K2PbSe2O6 (R-3m)
functional: DFT (r2SCAN)
E_above_hull: 19 meV atom⁻¹
atomisation energy per atom: 3.78 eV atom⁻¹
ρ: 4.53 g/cm3
heat of formation with spin-orbit effects included: -1.333 eV atom⁻¹

BaGeIrO6 (P312)
functional: DFT (r2SCAN)
E_above_hull: 22 meV atom⁻¹
atomisation energy per atom: 5.05 eV atom⁻¹
ρ: 6.30 g/cm3
heat of formation with spin-orbit effects included: -1.714 eV atom⁻¹

AmZr7O16 (P1)
functional: DFT (r2SCAN)
E_above_hull: 32 meV atom⁻¹
atomisation energy per atom: 7.28 eV atom⁻¹
ρ: 6.50 g/cm3
heat of formation with spin-orbit effects included: -3.645 eV atom⁻¹

C23H30O9 (P1)
functional: r²SCAN+rVV10
E_above_hull: 208 meV atom⁻¹
atomisation energy per atom: 4.72 eV atom⁻¹
ρ: 1.37 g/cm3

MgFeTiO4 (P41)
functional: r²SCAN+U
E_above_hull: 23 meV atom⁻¹
ρ: 4.13 g/cm3

Ga2SrI8 (C2/m)
functional: r²SCAN+rVV10
E_above_hull: 24 meV atom⁻¹
atomisation energy per atom: 2.69 eV atom⁻¹
ρ: 4.15 g/cm3
heat of formation with spin-orbit effects included: -0.896 eV atom⁻¹

Cs2GaVCl6 (Fm-3m)
functional: r²SCAN+U+rVV10
E_above_hull: 126 meV atom⁻¹
ρ: 3.50 g/cm3

SnMg3SrN4 (Cm)
functional: DFT (r2SCAN)
E_above_hull: 34 meV atom⁻¹
atomisation energy per atom: 4.00 eV atom⁻¹
ρ: 4.38 g/cm3
heat of formation with spin-orbit effects included: -0.742 eV atom⁻¹

CuSO4·3H2O (Cc)
functional: DFT (r2SCAN)
E_above_hull: 0.0 meV atom⁻¹
atomisation energy per atom: 3.85 eV atom⁻¹
ρ: 2.69 g/cm3
experimental value: density = 2.68 g/cm³ (bonattite)

MnBaCsO4 (Pnma)
functional: r²SCAN+U
E_above_hull: 0.0 meV atom⁻¹
ρ: 5.10 g/cm3

SnSr2S5 (P21212)
functional: DFT (r2SCAN)
E_above_hull: 10 meV atom⁻¹
atomisation energy per atom: 4.15 eV atom⁻¹
ρ: 3.95 g/cm3
heat of formation with spin-orbit effects included: -1.448 eV atom⁻¹
experimental value: SnSr2S5 (orthorhombic): density = 3.88 g/cm³ (directly measured, not X-ray)

MoBe2CsF8 (R-3)
functional: r²SCAN+U
E_above_hull: 3 meV atom⁻¹
ρ: 3.59 g/cm3

MnBi2S4 (C2/m)
functional: DFT (r2SCAN)
E_above_hull: 4 meV atom⁻¹
atomisation energy per atom: 3.42 eV atom⁻¹
ρ: 5.94 g/cm3
heat of formation with spin-orbit effects included: -0.532 eV atom⁻¹

OsBrCl4 (P-1)
functional: r²SCAN+rVV10
E_above_hull: 0.0 meV atom⁻¹
atomisation energy per atom: 3.14 eV atom⁻¹
ρ: 4.54 g/cm3
heat of formation with spin-orbit effects included: -0.589 eV atom⁻¹

Pb3Cs2Br8 (C2/m)
functional: r²SCAN+rVV10
E_above_hull: 65 meV atom⁻¹
atomisation energy per atom: 3.08 eV atom⁻¹
ρ: 4.53 g/cm3
heat of formation with spin-orbit effects included: -1.270 eV atom⁻¹

TlBiS2 (R-3m)
functional: r²SCAN+rVV10
E_above_hull: 0.0 meV atom⁻¹
atomisation energy per atom: 3.26 eV atom⁻¹
ρ: 7.41 g/cm3
heat of formation with spin-orbit effects included: -0.383 eV atom⁻¹

Zr2Pd2InBi (I-42d)
functional: DFT (r2SCAN)
E_above_hull: 0.0 meV atom⁻¹
atomisation energy per atom: 4.74 eV atom⁻¹
ρ: 9.02 g/cm3
heat of formation with spin-orbit effects included: -0.679 eV atom⁻¹

InMn2TlCl6 (C2/c)
functional: r²SCAN+U+rVV10
E_above_hull: 100 meV atom⁻¹
ρ: 3.73 g/cm3
heat of formation with spin-orbit effects included: -1.306 eV atom⁻¹

BaXe5F22As2 (Fmmm)
functional: DFT (r2SCAN)
E_above_hull: 0.0 meV atom⁻¹
atomisation energy per atom: 2.59 eV atom⁻¹
ρ: 4.09 g/cm3
heat of formation with spin-orbit effects included: -1.700 eV atom⁻¹

TaRb2Br4F2 (C2/m)
functional: r²SCAN+rVV10
E_above_hull: 16 meV atom⁻¹
atomisation energy per atom: 4.11 eV atom⁻¹
ρ: 4.57 g/cm3
heat of formation with spin-orbit effects included: -2.138 eV atom⁻¹

GaLaBaS4 (P21/m)
functional: r²SCAN+rVV10
E_above_hull: 4 meV atom⁻¹
atomisation energy per atom: 5.08 eV atom⁻¹
ρ: 4.39 g/cm3

B4P2Br4 (P21/c)
functional: r²SCAN+rVV10
E_above_hull: 256 meV atom⁻¹
atomisation energy per atom: 4.08 eV atom⁻¹
ρ: 2.90 g/cm3

TlGeClF2 (P21/m)
functional: r²SCAN+rVV10
E_above_hull: 57 meV atom⁻¹
atomisation energy per atom: 3.70 eV atom⁻¹
ρ: 5.35 g/cm3
heat of formation with spin-orbit effects included: -1.764 eV atom⁻¹

ZrCe2Sr3P6 (C2/m)
functional: r²SCAN+rVV10
E_above_hull: 6 meV atom⁻¹
atomisation energy per atom: 4.96 eV atom⁻¹
ρ: 4.50 g/cm3

InRb2Cs3I6 (C2/m)
functional: r²SCAN+rVV10
E_above_hull: 40 meV atom⁻¹
atomisation energy per atom: 2.80 eV atom⁻¹
ρ: 3.92 g/cm3
heat of formation with spin-orbit effects included: -1.505 eV atom⁻¹

HgGdCsSe3 (Cmcm)
functional: r²SCAN+rVV10
E_above_hull: 0.0 meV atom⁻¹
atomisation energy per atom: 3.77 eV atom⁻¹
ρ: 6.45 g/cm3
heat of formation with spin-orbit effects included: -1.458 eV atom⁻¹
experimental value: density = 6.405 g/cm³ (orthorhombic, 153 K, calculated from X-ray cell)

C17H17BrO4 (P-1)
functional: r²SCAN+rVV10
E_above_hull: 238 meV atom⁻¹
atomisation energy per atom: 4.90 eV atom⁻¹
ρ: 1.57 g/cm3

NpAgSbS4 (Imma)
functional: r²SCAN+rVV10
E_above_hull: 44 meV atom⁻¹
atomisation energy per atom: 4.21 eV atom⁻¹
ρ: 5.64 g/cm3
heat of formation with spin-orbit effects included: -0.871 eV atom⁻¹

Fe4SrO8 (P-1)
functional: r²SCAN+U
E_above_hull: 126 meV atom⁻¹
ρ: 4.05 g/cm3

Sn(SO4)2·2H2O (P21/c)
functional: r²SCAN+rVV10
E_above_hull: 0.0 meV atom⁻¹
atomisation energy per atom: 4.18 eV atom⁻¹
ρ: 3.23 g/cm3
heat of formation with spin-orbit effects included: -1.389 eV atom⁻¹

Rb3CO3F (R-3c)
functional: DFT (r2SCAN)
E_above_hull: 6 meV atom⁻¹
atomisation energy per atom: 4.53 eV atom⁻¹
ρ: 3.72 g/cm3

C12H8Cl2N4Ni (P21/c)
functional: r²SCAN+rVV10
E_above_hull: 280 meV atom⁻¹
atomisation energy per atom: 5.15 eV atom⁻¹
ρ: 1.77 g/cm3